DFT results

In2GaSb2As (Imm2); r²SCAN; volume of the conventional unit cell (Z = 2): 369.7 Å³; volume per atom: 30.81 Å³
Mg3Zn2STe4 (R3m); HISS; volume of the conventional unit cell (hexagonal axes): 881.2 Å³; number of formula units Z: 3; volume per atom: 29.37 Å³